First-principles data

compound & symmetry & theory & result \\
\hline
K$_2$CoTiO$_4$ & Pmm2 & PET-OMat-S (machine-learned potential) & unit-cell volume (Z = 1) 105.3 Å³ \\
WP & P-6m2 & r2SCAN+SOC & unit-cell volume (2 atoms) 28.90 Å³ \\